DFT results

* magnesium zinc telluride (MgZn3Te4) in #160: vdW-DF3-opt2 unit-cell volume (hexagonal axes) 709.3 Å³, number of atoms in the cell 24
* magnesium rhenium nitride (MgRe2N4) in #36: r²SCAN unit-cell volume 309.4 Å³, number of formula units Z 4
* Ti2Pt2GePb in #160: LDA unit-cell volume (hexagonal axes, 18 atoms) 331.4 Å³
* CrS in P63/mmc: r²SCAN (remark: not the ground state; doubtful) unit-cell volume 66.78 Å³, number of formula units Z 2, volume per atom 16.70 Å³
* Fe-Pt-Ni compound FePt4Ni3 in #115: PBE unit-cell volume 108.5 Å³, number of atoms in the cell 8
* yttrium indium aluminum nitride (YInAl2N4) in #82: PET-OMAD-S+D3(BJ) (machine-learned potential) unit-cell volume 207.0 Å³, number of formula units Z 2, volume per atom 12.94 Å³
* titanium cadmium lead boride (Ti10Cd2PbB16) in #156: r²SCAN unit-cell volume 306.8 Å³, number of atoms in the cell 29
* Y3PS3 in Pm-3m: r²SCAN unit-cell volume 170.7 Å³, number of atoms in the cell 7
* lanthanum bismuth aluminum oxide (LaBiAl2O6) in #132: MACE-MPA-0 (machine-learned potential) unit-cell volume 223.5 Å³, number of atoms in the cell 20
* mercury lead sulfide (HgPbS) in #156: rev-vdW-DF2 unit-cell volume (Z = 1) 85.63 Å³, volume per atom 28.54 Å³
* perovskite MgGeO3 in Pnma: rigid-ion Morse (force field) unit-cell volume 187.9 Å³, number of formula units Z 4
* Ni-Sn compound Ni3Sn4 in #12: r²SCAN+D3 unit-cell volume (Z = 2) 244.3 Å³